r²SCAN+U predicts that Zn2Ni3O8 (R-3m) has a cell volume V (hexagonal axes, 39 atoms) of 384.9 Å³. PBE predicts that Li2CuF4 (P21/c) has a unit-cell volume of 143.6 Å³ and a number of atoms in the cell of 14. PBE predicts that GdScSi2 (Amm2) has a unit-cell volume (8 atoms) of 162.7 Å³. rev-vdW-DF2 gives SbB2N3 (#42) a unit cell volume of 271.1 Å³ and a number of formula units Z of 4. PBE predicts that Li2YNiSi2 (#63) has a volume of the unit cell of 408.2 Å³ and a number of formula units Z of 4. r2SCAN predicts that FePtCo2Pd8 (#6) has a volume of the unit cell (12 atoms) of 171.3 Å³. r2SCAN gives CsRb3Na4Se2Te2 (#107) a unit cell volume of 839.7 Å³, a number of atoms in the cell of 24 and a volume per atom of 34.99 Å³. AM05 predicts that TaW2Ti (#44) has a conventional cell volume of 129.1 Å³ and a number of atoms in the cell of 8. SevenNet-0 (machine-learned potential) predicts that Cu2InO4 (#88) has a conventional cell volume of 300.1 Å³, a number of atoms in the cell of 28 and a volume per atom of 10.72 Å³. r²SCAN0 gives CsCl-type YIr a unit cell volume of 39.62 Å³ and a number of atoms in the cell of 2. r2SCAN gives Ba2ZnIn (Fm-3m) a cell volume of 586.9 Å³, a number of atoms in the cell of 16 and a volume per atom of 36.68 Å³. LDA predicts that zincite (ZnO) has a conventional cell volume of 45.72 Å³ and a number of atoms in the cell of 4. r²SCAN+rVV10 predicts that Cu2TeI2Br4 (P-1) has a cell volume V (9 atoms) of 273.4 Å³. HSE06 predicts that Pb4MgS2Se3 (#166) has a volume of the unit cell (hexagonal axes, Z = 3) of 793.3 Å³. SevenNet-0 (machine-learned potential) gives HfTiZr2O8 (#2) a conventional cell volume of 150.0 Å³ and a number of formula units Z of 1. r2SCAN predicts that EuRhSiN (#129) has a unit cell volume (Z = 2) of 128.0 Å³ and a volume per atom of 16.00 Å³. r2SCAN gives BaAl2PbO6 (#123) a cell volume of 111.6 Å³, a number of atoms in the cell of 10 and a volume per atom of 11.16 Å³. optB86b-vdW gives SnZr2CGe2 (#156) a unit cell volume (Z = 1) of 129.7 Å³. r2SCAN gives ZnHgTe2 (#115) a conventional cell volume (4 atoms) of 127.4 Å³. r²SCAN+rVV10 gives Gd2C (#166) a cell volume V (hexagonal axes) of 208.5 Å³ and a number of atoms in the cell of 9. MACE-MPA-0 (machine-learned potential) gives Be2Mg5ZnS8 (#5) a volume of the conventional unit cell of 649.2 Å³, a number of formula units Z of 2 and a volume per atom of 20.29 Å³. vdW-DF2 gives CsSbSe2 (#14) a cell volume of 648.5 Å³ and a number of formula units Z of 4. PET-OMAD-S (machine-learned potential) predicts that Mg2SeTe (#156) has a volume of the unit cell of 118.3 Å³ and a number of atoms in the cell of 4. r2SCAN gives CsInI4 (#65) a conventional cell volume (Z = 2) of 622.6 Å³ and a volume per atom of 51.88 Å³.